First-principles data

PET-OMat-S (machine-learned potential) gives intermetallic Hf3NbPd2 (space group P4mm, tetragonal) a lowest q = 0 optical phonon frequency ν_opt (minus sign if imaginary) of 58.38 1/cm.

PBEsol+DMFT predicts that NaCu3TiS4 (space group P-43m) has a largest lasting magnetic moment of any d shell in the paramagnetic regime of 0.038 μB and a largest instantaneous d-shell magnetic moment of 1.527 μB.

r2SCAN with spin–orbit coupling gives In4SeS3 (space group Pmn21) (remark: The undoped crystal's own electrons and holes change the coefficient by 10 μV/K or more up to 10¹⁸ per cm³ at 900 K, and the second set's often at heavier doping and lower temperature too. Those values hang on the gap, and on giving electrons and holes the same relaxation time. r2SCAN usually makes a gap too narrow. HSE06 gives these bands a gap of 1.48 eV) an intrinsic electrical conductivity divided by the relaxation time at 600 K of 0.00016 ×10¹⁸ per Ω m s and an intrinsic electrical conductivity divided by the relaxation time at 900 K of 0.011 ×10¹⁸ per Ω m s.

r²SCAN predicts that the neutral Mo vacancy (V_Mo) (site 4 of 4) in TaMo4CN4 (space group P3m1, trigonal) (40 atoms/cell) has an electronic density of states near the Fermi level (within about 0.4 eV) of 0.415 states/eV per atom.

HSE06 predicts that CsKIn2O2 (cesium potassium indium oxide) (space group Cm, monoclinic) has a cell length a of 13.92 Å, a unit-cell parameter b of 3.571 Å, a lattice parameter c of 6.549 Å, a theoretical density of 4.578 g/cc, an avg. NN distance rNN of 2.434 Å and a cell angle beta (conventional cell) of 104.9 °.

r²SCAN gives intermetallic NbCu2Al3 (space group P4/mmm, tetragonal) (keeping the NbPd2Al3 lattice) an avg. NN distance rNN of 2.656 Å and an average Cu-site bond length (8 nearest neighbors) of 2.609 Å.

r²SCAN gives the (0001) surface of Ta5S8 (space group P63/mmc) (ending in 4 S over 4 Ta) an E_vac − EF of 6.0 eV.

r²SCAN predicts that Zr2Al5Si (zirconium aluminum silicide) (space group Pbam, orthorhombic) has a minimum Zr–Si interatomic distance of 2.78 Å and a first-neighbor distance r(Al–Al) of 2.83 Å.

M06 gives In2AlP2As (space group P3m1, trigonal) a calculated minimum direct energy gap of 2.081 eV.

HSE06 with spin–orbit coupling gives electrons in spinel CdIn2O4 (space group Fd-3m) a maximum power factor divided by relaxation time at 300 K of 1.9 ×10¹⁰ W/(m K² s), a maximum power factor divided by relaxation time at 600 K of 5.4 ×10¹⁰ W/(m K² s) and a maximum power factor divided by relaxation time at 900 K of 9.8 ×10¹⁰ W/(m K² s).

r²SCAN gives diffusion of interstitial Mn in bixbyite In2O3 (3+ charge state, unpaired electrons: 4) (remark: r2SCAN's barrier changed by +0.40 eV from the smaller supercell to the larger, so it may not be converged in the cell's size) a 3D migration barrier of 0.82 eV.

r2SCAN+rVV10 gives Na2PaNp2Se6 (sodium protactinium neptunium selenide) (space group C2/m, monoclinic) an electron density-of-states effective mass of 2.4 m0, an effective density of states in the conduction band at 300 K of 9.6e+19 per cm³, a ΔE to next CB (same spin) of 0.01 eV, a density of states effective mass of holes of 15 m0, a valence-band effective DOS at 300 K of 1.5e+21 per cm³ and an E(VB) − E(VB−1) in the spin channel of the valence-band maximum of 0.70 eV.